Simulation summary

UAcPb2S6 (space group R3)
functional: r2SCAN+rVV10
electrons per atom (filled shells, U 6d): 2.6
electrons per atom (filled shells, U 5f): 2.8
band centre from the valence band top (filled shells, U 5f): -0.82 eV
electrons per atom (filled shells, S 3p): 4.5
band centre from the valence band top (filled shells, S 3p): -1.92 eV